Calculated properties

| Crystal | Space group | Functional | Result |
|---|---|---|---|
| PdPt₃Si₄ | Pm, monoclinic | HISS | volume of the conventional unit cell (Z = 1) 117.5 Å³ |
| InAl₃Sb₄ | P-4m2, tetragonal | PET-MAD-S 1.6 (machine-learned potential) | unit cell volume 246.5 Å³; number of atoms in the cell 8 |
| WMoN | R3m, rhombohedral | DFT (r2SCAN) | unit cell volume (hexagonal axes) 108.1 Å³; number of atoms in the cell 9; volume per atom 12.01 Å³ |
| Ti₆RhPd | Pm-3, cubic | HSE12s | cell volume V (8 atoms) 125.6 Å³; volume per atom 15.69 Å³ |
| Pd3NiSi8 | Cmmm | DFT (LDA) | unit cell volume (24 atoms) 359.1 Å³; volume per atom 14.96 Å³ |
| Cd2SiGePSbAs2 | P1 | MS0 | unit cell volume 201.9 Å³; number of formula units Z 1 |
| 1T-HfS2 | P-3m1 | r²SCAN+D4 | volume of the conventional unit cell (3 atoms) 68.34 Å³ |
| Na₂HgGeTeSSe₂ | P1, triclinic | HISS | cell volume 218.4 Å³; number of formula units Z 1 |